Calculated properties

At the DFT (r2SCAN) level, tetragonal ordered Mg3In0.5Ga0.5 (space group P4/mmm) shows a theoretical band gap of 0.0 eV.
At the r2SCAN+rVV10 level, hexagonal MoSe2(0001) with a B2 PrMg(100) overlayer shows a closest atomic contact across the interface of 2.95 angstrom and an interface dipole potential of -1.79 eV.
At the DFT (r2SCAN) level, the Sc/α-Ga2O3(0001) contact shows a specific interface energy γi of -8.53 J/m².
According to r2SCAN+rVV10, triclinic C30H20Cd3N14S12 (space group P-1) has an avg. Bader vol. (Cd) of 16.1 Å3, an avg. Bader vol. (C) of 10.5 Å3, an avg. Bader vol. (N) of 18.3 Å3, an avg. Bader vol. (H) of 5.0 Å3 and an avg. Bader vol. (S) of 28.4 Å3.